Calculated properties

r2SCAN+SOC run on Ga4N3As (No. 156), uniaxial [1-100] strain of -1.5% finished: cell volume per atom = 13.7 A^3/atom
SevenNet-0 (machine-learned potential) run on MgCu2SnSe4 (No. 82) finished: lowest ω_opt(Γ) (< 0 if imaginary) = 47.25 cm-1
r2SCAN+rVV10 run on Fm-3m Th(100) on I41md NbAs(001), fit 2 finished: shortest distance across the interface = 3.11 Å
r2SCAN run on BaAuZn2Ge (No. 107) finished: Fermi-surface rms of the electron group velocity = 0.78 ×10⁶ m/s, logarithmic average phonon frequency ω_log = 8.8 meV, root-mean-square phonon energy ħω_2 weighted by electron–phonon coupling = 11 meV, Eliashberg function moment 2∫ω α²F(ω) dω = 59 meV², energy below which phonons contribute 50% of the EPC constant λ = 8.4 meV, ħω_max = 23 meV
r2SCAN+rVV10 run on C17H16BrClN2Pt (P-1) finished: convex hull distance ΔE_hull = 242 meV atom⁻¹, cohesive energy E_c = 4.95 eV/atom, theoretical density = 2.27 g/cm^3, E_form (SOC) = -0.030 eV/atom
r2SCAN run on CaYGa2 (No. 38) finished: bare plasma frequency ω_pl = 2.55 eV, root mean square (RMS) electron velocity on the Fermi surface = 3.98 ×10⁵ m/s, ρλ = 32.6 ×10⁻¹⁶ Ω m², ħω_p,min = 1.17 eV, Drude plasma energy (maximum over directions) = 3.52 eV, resistivity–mean free path product along the best axis = 16.4 ×10⁻¹⁶ Ω m²
r2SCAN run on Y3Co13B2 (P6/mmm) finished: total magnetic moment per atom = 0.97 μB per atom
HSE06 run on NASICON Ti2(PO4)3 finished: cell volume per atom = 13.7 A^3/atom
MACE-MPA-0 (machine-learned potential) run on Hg4CdSe2Te3 (R3m) finished: formation energy from the elements = -0.27 eV/atom
r2SCAN run on Mn2Pd3Ni (No. 12) finished: smallest first-neighbour distance of manganese = 2.632 Å, maximum first-shell bond length around manganese = 3.001 Å
r2SCAN+U run on Li2HgNiF6 (P21/c) finished: magnitude of the Ni spin magnetic moment with spin-orbit coupling = 1.74 μ_B
HSE06 with spin–orbit coupling run on calcium hydride iodide (CaHI) (No. 129), hole transport finished: 300 K Seebeck coefficient when doped to 1e+18 carriers per cubic centimeter = 481 μV/K, 300 K Seebeck coefficient when doped to 1e+19 carriers per cubic centimeter = 287 μV/K, 300 K Seebeck coefficient when doped to 1e+20 carriers per cubic centimeter = 121 μV/K, 300 K Seebeck coefficient when doped to 1e+21 carriers per cubic centimeter = 41 μV/K